Within r²SCAN, RhMgBa3O6 (R-3c) is found to have a saturation magnetisation μ_0M_s of 0.069 T.

Within r²SCAN, CuBi2CaBa2F14 (C2/c) is found to have a saturation magnetisation μ_0M_s of 0.037 T.

Within r²SCAN, Pt3Rh (Pmmm) is found to have a saturation magnetisation μ_0M_s of 0.41 T and a spin polarization at E_F of 9 %.

Within r2SCAN+rVV10, CuRb2CsCl5 (Ibam) is found to have a saturation magnetisation μ_0M_s of 0.043 T.

NpPtCaO6 (P-31c) was studied in r²SCAN, where its saturation magnetisation μ_0M_s equals 0.094 T.

Within r²SCAN, Ni3Zn (Pm-3m) is found to have a saturation magnetisation μ_0M_s of 0.39 T and a spin polarization at E_F of -57 %.

AuBa5 (Cm) was studied in r²SCAN, where its saturation magnetisation μ_0M_s equals 0.029 T and its spin polarization at E_F equals 14 %.

Within r²SCAN, MnPt5Cu2 (I4/mmm) is found to have a saturation magnetisation μ_0M_s of 0.56 T and a spin polarization at E_F of -7 %.

Ni2Mn3 (P4/mmm) was studied in r²SCAN, where its saturation magnetisation μ_0M_s equals 1.73 T and its spin polarization at E_F equals -7 %.

WVMg2O6 (P1) was studied in r2SCAN+U, where its saturation magnetisation μ_0M_s equals 0.33 T.

PtNi2Cr (P4/mmm) was studied in r²SCAN, where its saturation magnetisation μ_0M_s equals 0.52 T and its spin polarization at E_F equals 85 %.

MnAu2(CN)8·8H2O (P-1) was studied in r2SCAN+rVV10, where its saturation magnetisation μ_0M_s equals 0.11 T.

Pu2PbKCl8 (P2/m) was studied in r2SCAN+U, where its saturation magnetisation μ_0M_s equals 0.33 T and its spin polarization at E_F equals 100 %.

Co12Ce2P7 (P-6) was studied in r²SCAN, where its saturation magnetisation μ_0M_s equals 0.33 T and its spin polarization at E_F equals 52 %.

Pt4Pd5Co2 (P2/m) was studied in r²SCAN, where its saturation magnetisation μ_0M_s equals 0.55 T and its spin polarization at E_F equals -51 %.

Within r²SCAN, KBa2F6 (Immm) is found to have a saturation magnetisation μ_0M_s of 0.065 T and a spin polarization at E_F of -100 %.